Simulation summary

r2SCAN meta-GGA gives a RhTe2 contact on 4H-SiC(0001) an interface energy per unit area of 0.93 J/m2.